amorphous Hf95Al5 oxynitride with 14% N
functional: r2SCAN+rVV10
remark: a learned potential made the glass
phonon entropy S_ph (T = 300 K): 2.42 k_B per atom
vibrational zero-point energy: 68.7 meV atom⁻¹

amorphous 74.3Al2O3-9.5B2O3-6.7Li2O-9.5SiO2 (mol%)
functional: r2SCAN+rVV10
remark: a learned potential made the glass
phonon entropy S_ph (T = 300 K): 1.58 k_B per atom
vibrational zero-point energy: 95.3 meV atom⁻¹

amorphous 49.3In2O3-29.9SnO2-20.9MgO (mol%)
functional: r2SCAN+rVV10
remark: a learned potential made the glass
phonon entropy S_ph (T = 300 K): 2.55 k_B per atom
vibrational zero-point energy: 63.1 meV atom⁻¹

amorphous Si63C10N27 (2.537 g/cc)
functional: r2SCAN+rVV10
remark: a learned potential made the glass
phonon entropy S_ph (T = 300 K): 1.71 k_B per atom
vibrational zero-point energy: 88.2 meV atom⁻¹

amorphous Fe54Co34Zr12
functional: r2SCAN meta-GGA
remark: a learned potential made the glass; some cells are partly ordered
phonon entropy S_ph (T = 300 K): 3.67 k_B per atom
vibrational zero-point energy: 35.2 meV atom⁻¹

amorphous Si62C38 (2.430 g/cc)
functional: r2SCAN+rVV10
remark: a learned potential made the glass
phonon entropy S_ph (T = 300 K): 1.61 k_B per atom
vibrational zero-point energy: 87.3 meV atom⁻¹

amorphous Fe86B14
functional: r2SCAN meta-GGA
remark: a learned potential made the glass
phonon entropy S_ph (T = 300 K): 3.18 k_B per atom
vibrational zero-point energy: 44.9 meV atom⁻¹

amorphous 41.4ZrO2-14.9La2O3-29.9SiO2-13.8TiO2 (mol%)
functional: r2SCAN+rVV10
remark: a learned potential made the glass
phonon entropy S_ph (T = 300 K): 2.29 k_B per atom
vibrational zero-point energy: 74.7 meV atom⁻¹

amorphous 85.2In2O3-14.8HfO2 (mol%)
functional: r2SCAN+rVV10
remark: a learned potential made the glass
phonon entropy S_ph (T = 300 K): 2.71 k_B per atom
vibrational zero-point energy: 60.1 meV atom⁻¹

amorphous 65.6SiO2-31.8GeO2-2.6P2O5 (mol%)
functional: r2SCAN+rVV10
remark: a learned potential made the glass; the cells have voids
phonon entropy S_ph (T = 300 K): 1.88 k_B per atom
vibrational zero-point energy: 97.3 meV atom⁻¹

amorphous Fe69Ga19P12
functional: r2SCAN meta-GGA
remark: a learned potential made the glass; some cells are partly ordered
phonon entropy S_ph (T = 300 K): 3.64 k_B per atom
vibrational zero-point energy: 37.1 meV atom⁻¹

amorphous Si77B5N18 (2.387 g/cc)
functional: r2SCAN+rVV10
remark: a learned potential made the glass
phonon entropy S_ph (T = 300 K): 2.06 k_B per atom
vibrational zero-point energy: 75.4 meV atom⁻¹

amorphous Si36Ge24Te40
functional: r2SCAN+rVV10
remark: a learned potential made the glass
phonon entropy S_ph (T = 300 K): 4.34 k_B per atom
vibrational zero-point energy: 35.1 meV atom⁻¹

amorphous W65Si35
functional: r2SCAN meta-GGA
remark: a learned potential made the glass
phonon entropy S_ph (T = 300 K): 3.76 k_B per atom
vibrational zero-point energy: 37.9 meV atom⁻¹

amorphous Si0.59Mg0.27B0.14O0.601N0.706
functional: r2SCAN+rVV10
remark: a learned potential made the glass
phonon entropy S_ph (T = 300 K): 1.48 k_B per atom
vibrational zero-point energy: 105 meV atom⁻¹

amorphous 41.8In2O3·58.2ZnO
functional: r2SCAN+rVV10
remark: a learned potential made the glass
phonon entropy S_ph (T = 300 K): 2.79 k_B per atom
vibrational zero-point energy: 58.3 meV atom⁻¹